DFT results

| Formula | Space group | Functional | Remark | Result |
|---|---|---|---|---|
| Mn₃Pt₅ | Im-3m, no. 229 | DFT-r2SCAN | - | conventional cell volume 477.1 Å³; number of formula units Z 4 |
| HfTiSi | I4/mmm, no. 139 | DFT-r2SCAN | - | unit cell volume 204.8 Å³; number of atoms in the cell 12 |
| GaBO₃ | C2/c, no. 15 | DFT-r2SCAN | - | unit-cell volume 436.4 Å³; number of formula units Z 8 |
| Hf₂ZrNbO₈ | Pmm2, no. 25 | DFT-PBEsol | - | unit cell volume (12 atoms) 129.2 Å³ |
| B2 TiRu | Pm-3m | DFT (LDA) | - | volume of the unit cell 27.56 Å³; number of atoms in the cell 2 |
| ScNbO4 | I41/a | DFT-PBEsol | - | conventional cell volume (24 atoms) 258.1 Å³ |
| Ba₂CN₂Cl₂ | C2/m, no. 12 | SG4 | - | cell volume (Z = 2) 338.0 Å³ |
| TiAl3-type TaPd₃ | - | HSE06+D3 | - | unit cell volume 115.8 Å³; number of atoms in the cell 8; volume per atom 14.47 Å³ |
| orthorhombic SnSe | Pnma, no. 62 | DFT-r2SCAN | - | conventional cell volume (Z = 4) 226.3 Å³ |
| Ti₇Bi | I4/mmm, no. 139 | DFT-r2SCAN | - | unit cell volume (16 atoms) 290.5 Å³ |
| Ba₂TiSnO₆ | Fm-3m, no. 225 | DFT-PBEsol | - | conventional cell volume 530.3 Å³; number of atoms in the cell 40 |
| Sc₃AlN₄ | Pmn2₁, no. 31 | DFT-r2SCAN | - | volume of the unit cell 896.8 Å³; number of formula units Z 10; volume per atom 11.21 Å³ |
| HfAu₂Mg | P4/mmm, no. 123 | r2SCAN+SOC | - | conventional cell volume (Z = 1) 73.29 Å³ |
| Cs₂InNbSe₄ | I-42m, no. 121 | r2SCAN+rVV10 | - | cell volume V 562.4 Å³; number of atoms in the cell 16; volume per atom 35.15 Å³ |
| Se₂O₅ | P2₁/c, no. 14 | r2SCAN+D4 | - | cell volume V (Z = 4) 430.1 Å³ |
| Hf₄NiP | P4/mcc, no. 124 | DFT-r2SCAN | - | cell volume V (12 atoms) 213.6 Å³ |
| AlLa₂Y | P4mm, no. 99 | DFT-r2SCAN | - | unit cell volume (Z = 1) 124.6 Å³; volume per atom 31.14 Å³ |
| Hf₃TiBr₁₀I₂ | Cm, no. 8 | rVV10 | doubtful | unit-cell volume 1005 Å³; number of formula units Z 2; volume per atom 31.40 Å³ |
| NaCa₃Bi₂H | Immm, no. 71 | PET-OMAD-S (machine-learned potential) | - | conventional cell volume (14 atoms) 363.0 Å³ |
| Y₂ReO₅ | P4/n, no. 85 | r2SCAN+D3(BJ) | - | unit-cell volume 401.4 Å³; number of atoms in the cell 32 |
| ZrO2 | Pca21 | DFT-PBE | - | cell volume 139.3 Å³; number of atoms in the cell 12 |
| Sb4N6Se | Pnnm | DFT-PBEsol | - | volume of the unit cell (22 atoms) 453.2 Å³; volume per atom 20.60 Å³ |
| BeAg₂GeTe₃Se | P1, no. 1 | DFT-r2SCAN | - | unit cell volume (8 atoms) 217.7 Å³ |
| Sc₆Se₃TeO₂ | C2/m, no. 12 | r2SCAN+D3(BJ) | - | volume of the conventional unit cell 425.1 Å³; number of atoms in the cell 24 |